Simulation summary

crystal  space group  method  result
β-tin Si  I4₁/amd, tetragonal  PBE  cell volume V (4 atoms) 61.66 Å³
LaSeBr  Pnma  HSE06  unit cell volume 331.1 Å³; number of formula units Z 4
tetragonal CdRb₂SiTe₄  I-42m, tetragonal  PBEsol  unit-cell volume (Z = 2) 542.2 Å³
Pd2Co3In3  P-62m  r²SCAN  unit cell volume 133.9 Å³; number of atoms in the cell 8